{"formula": "NaBaAgHfS4", "sg": "I-4", "xc": "PET-OMat-S (machine-learned potential)", "unit cell volume (Z = 2) [Å³]": 422.9}
{"formula": "tetragonal CdBe4Te5", "sg": "I-4", "xc": "r2SCAN+rVV10", "volume of the unit cell [Å³]": 491.0, "number of formula units Z": 2, "volume per atom [Å³]": 24.55}
{"formula": "Ga3AlN4", "sg": "R-3m", "xc": "MACE-MPA-0 (machine-learned potential)", "conventional cell volume (hexagonal axes) [Å³]": 225.0, "number of formula units Z": 3}
{"formula": "IrNiCuAl3", "sg": "P4mm", "xc": "HSE06 hybrid DFT", "conventional cell volume [Å³]": 76.43, "number of formula units Z": 1}
{"formula": "Fr6H2Br3F", "sg": "Cm", "xc": "PET-MAD-S 1.6 (machine-learned potential)", "conventional cell volume (24 atoms) [Å³]": 954.2}
{"formula": "orthorhombic Ba2NiAlN3", "sg": "Pbca", "xc": "r2SCAN meta-GGA", "unit-cell volume (56 atoms) [Å³]": 1026}
{"formula": "V3B4", "sg": "Immm", "xc": "r2SCAN+D3(BJ)-ATM", "unit cell volume [Å³]": 117.2, "number of atoms in the cell": 14}
{"formula": "monoclinic NbMo", "sg": "C2/m", "xc": "MACE-MPA-0 (machine-learned potential)", "unit cell volume (12 atoms) [Å³]": 201.8}
{"formula": "RuPtPdNi", "sg": "Pmmm", "xc": "GGA-PBEsol", "unit-cell volume (4 atoms) [Å³]": 53.63}
{"formula": "Cd3SeTe2", "sg": "Imm2", "xc": "GGA-PBEsol", "conventional cell volume (12 atoms) [Å³]": 384.4}
{"formula": "rhombohedral Ga2PSb", "sg": "R3m", "xc": "DFT-LDA", "cell volume V (hexagonal axes, 24 atoms) [Å³]": 567.5, "volume per atom [Å³]": 23.65}
{"formula": "trigonal Sc2SiBr2", "sg": "P-3m1", "xc": "r2SCAN meta-GGA", "conventional cell volume [Å³]": 127.0, "number of formula units Z": 1}
{"formula": "Li2MgHgSb2", "sg": "P-4m2", "xc": "SOGGA", "unit cell volume [Å³]": 143.4, "number of formula units Z": 1}
{"formula": "PdCrCl6", "sg": "R3", "xc": "r2SCAN+U", "unit-cell volume (hexagonal axes, Z = 3) [Å³]": 578.2, "volume per atom [Å³]": 24.09}
{"formula": "monoclinic Hf5Ta2N10", "sg": "C2/m", "xc": "r2SCAN meta-GGA", "cell volume V [Å³]": 495.0, "number of atoms in the cell": 34}
{"formula": "tetragonal Hf3SnO8", "sg": "P4/mmm", "xc": "GGA-PBE", "unit-cell volume (Z = 1) [Å³]": 133.5, "volume per atom [Å³]": 11.12}
{"formula": "hexagonal Sc2PbN", "sg": "P63/mmc", "xc": "r2SCAN meta-GGA", "unit cell volume [Å³]": 139.8, "number of formula units Z": 2}
{"formula": "rhombohedral Li4SrP2", "sg": "R-3m", "xc": "GGA-PBEsol", "unit-cell volume (hexagonal axes) [Å³]": 363.8, "number of formula units Z": 3}
{"formula": "monoclinic HfCoNiSi2", "sg": "C2", "xc": "SevenNet-0 (machine-learned potential)", "cell volume V [Å³]": 405.6, "number of formula units Z": 6, "volume per atom [Å³]": 13.52}
{"formula": "Sc5In2N7", "sg": "C2/m", "xc": "PET-OMat-S (machine-learned potential)", "unit-cell volume [Å³]": 334.8, "number of formula units Z": 2}
{"formula": "triclinic C3H14N2O11S2U", "sg": "P-1", "xc": "r2SCAN+rVV10", "unit-cell volume (Z = 2) [Å³]": 591.4, "volume per atom [Å³]": 8.960}
{"formula": "monoclinic NiTi4O4(PO4)4", "sg": "P21/c", "xc": "r2SCAN+U", "cell volume (58 atoms) [Å³]": 696.0}
{"formula": "rhombohedral HfZrC2", "sg": "R-3m", "xc": "GGA-PBEsol", "volume of the unit cell (hexagonal axes) [Å³]": 149.7, "number of atoms in the cell": 12, "volume per atom [Å³]": 12.48}
{"formula": "trigonal MgHg5Te6", "sg": "P3m1", "xc": "SevenNet-l3i5 (machine-learned potential)", "unit-cell volume [Å³]": 440.6, "number of formula units Z": 1}